Simulation summary

| Compound | Theory | Shortest interatomic distance across the interface [Å] | Interfacial dipole [eV] |
|---|---|---|---|
| Ag(110) (Fm-3m)/MgMoO4(110) (C2/m) junction | r2SCAN+rVV10 | 2.46 | 0.758 |
| Al(111) (Fm-3m)/Ga2O3(0001) (R-3c) junction | r2SCAN+rVV10 | 1.86 | 0.895 |